Simulation summary

RbH2PO2 in Pnma
functional: r2SCAN+rVV10
magnetic moment per formula unit: 0.00 μB

SmMg₂Ga₄ in Immm, orthorhombic
functional: DFT (r2SCAN)
remark: 4f moments left out
magnetic moment per formula unit: 0.00 μB

C₁₂H₁₂Cl₄Cu₂N₆ in C2/c, monoclinic
functional: r2SCAN+rVV10
total magnetic moment: 0.00 μB per formula unit

BaCo2Si2 in P21/c
functional: DFT (r2SCAN)
magnetic moment per formula unit: 0.00 μB

WMnPt₂ in P4/mmm, tetragonal
functional: DFT (r2SCAN)
magnetic moment: 0.00 μB/formula unit

Nd2Pt3Sn5 in Cmc21
functional: DFT (r2SCAN)
remark: 4f moments left out
net magnetisation per formula unit: 0.00 μ_B

CrZn₃ in I4/mmm, tetragonal
functional: DFT (r2SCAN)
net magnetic moment: 0.00 μB per formula unit

CuMgMn₃Ti₃O₁₂ in P1, triclinic
functional: DFT (r2SCAN)
remark: the magnetic order is undecided
magnetic moment: 6.0 μB/formula unit

Ge₁₅TeO₃₂ in C2, monoclinic
functional: r2SCANh
total spin moment per formula unit: 0.00 μB

LaFeNi₄ in P6̄m2, hexagonal
functional: DFT (PBEsol)
magnetic moment: 3.74 μB per formula unit

Sr₂AlO₄ in I4/mmm, tetragonal
functional: DFT (r2SCAN)
total spin moment per formula unit: 1.00 μB

BaZn3Mn4O12 in Im-3
functional: PBE+U
remark: another spin order may be lower
total magnetic moment: 12.0 μB per formula unit